DFT results

## Al3AsSb2 (space group Imm2)
PET-MAD-S 1.6 (machine-learned potential) results
conventional cell volume: 326.4 Å³
number of formula units Z: 2
volume per atom: 27.20 Å³

## Li3Ag (space group Cmmm)
N12 results
volume of the unit cell: 135.1 Å³
number of atoms in the cell: 8
volume per atom: 16.88 Å³